Calculated properties

We ran r2SCAN on SrMnZnF6 in P-31c (remark: another spin order may be lower) and found that its net magnetic moment is 5.00 μB per formula unit. When Ti8VB18 in R-3m, no. 166 is calculated with r2SCAN, the total magnetic moment is 0.00 μB per formula unit. We ran r²SCAN0 on Ba2BiTaO6 in C2/m and found that its total magnetic moment is 0.00 μB per formula unit. When Y3VFe8 in R3m, no. 160 is calculated with r2SCAN, the magnetic moment is 13.83 μB per formula unit. We ran r2SCAN on Ca4U2O9 in P-3c1 and found that its total magnetic moment per formula unit is 0.00 μB. When calcite-type FeBO3 is calculated with r²SCAN+rVV10 (remark: in its own antiferromagnetic order), the net magnetic moment is 0.00 μB/formula unit. We ran r²SCAN+rVV10 on Ca3GaAs3 in Pnma, no. 62 and found that its magnetic moment is 0.00 μB per formula unit. When PrRuTcO6 in P312 is calculated with r2SCAN (remark: 4f moments left out), the total magnetic moment is 0.00 μB per formula unit. When Sc2Mn3Ni in R-3m, no. 166 is calculated with r2SCAN, the magnetic moment per formula unit is 0.00 μB. When KLi4VO5 in P-1, no. 2 is calculated with r2SCAN, the magnetic moment is 0.00 μB/formula unit. We ran r2SCAN on Ba3Al2N4 in Pnna and found that its magnetic moment per formula unit is 0.00 μB. When Ta4Pt4In3Ga in P-43m is calculated with r²SCAN+rVV10, the net magnetic moment is 0.00 μB/formula unit.